DFT results

Calculations on Pt5Ni2 (I4/mmm) (+1.5% uniaxial strain along [110], other dimensions held) with PBEsol+DMFT yield an electronic heat capacity coefficient γ of 42.196 mJ/(mol K²).

With PBEsol+DMFT, we obtain for MoCoNi (P3m1) an electronic heat capacity coefficient γ of 18.069 mJ/(mol K²).

With PBEsol+DMFT, we obtain for MoOBr2 (C2/m) (+3.6% biaxial strain in the (100) plane) an electronic heat capacity coefficient γ of 6.416 mJ/(mol K²).

Calculations on Ti2InN MAX phase (-0.8% biaxial strain in the (10-10) plane) with PBEsol+DMFT yield an electronic heat capacity coefficient γ of 7.684 mJ/(mol K²).

Calculations on FeAl2B2 (P4/mbm) with PBEsol+DMFT yield an electronic heat capacity coefficient γ of 6.280 mJ/(mol K²).

With PBEsol+DMFT, we obtain for Ta2MoSi2 (P4/mbm) an electronic heat capacity coefficient γ of 7.540 mJ/(mol K²).

With PBEsol+DMFT, we obtain for Co3Al2Ge (Cmmm) an electronic heat capacity coefficient γ of 29.676 mJ/(mol K²).

Calculations on TiVMo2N2 (Amm2) with PBEsol+DMFT yield an electronic heat capacity coefficient γ of 10.344 mJ/(mol K²).

Calculations on Nb5Ni (Cmmm) with PBEsol+DMFT yield an electronic heat capacity coefficient γ of 16.470 mJ/(mol K²).

With PBEsol+DMFT, we obtain for ZrV2S4Se2 (P-3m1) an electronic heat capacity coefficient γ of 54.135 mJ/(mol K²).

Calculations on CuCo2Ni (I-4m2) with PBEsol+DMFT yield an electronic heat capacity coefficient γ of 104.60 mJ/(mol K²).

With PBEsol+DMFT, we obtain for VReSe3Te (Pm) an electronic heat capacity coefficient γ of 4.944 mJ/(mol K²).

With PBEsol+DMFT, we obtain for Ca2Ni2Cu (Immm) an electronic heat capacity coefficient γ of 6.250 mJ/(mol K²).

With PBEsol+DMFT, we obtain for VSnSe4 (C2/m) an electronic heat capacity coefficient γ of 14.490 mJ/(mol K²).

With PBEsol+DMFT, we obtain for Ti2MoTe6 (C2/m) an electronic heat capacity coefficient γ of 24.921 mJ/(mol K²).

Calculations on TaCr2N (Cmmm) with PBEsol+DMFT yield an electronic heat capacity coefficient γ of 9.276 mJ/(mol K²).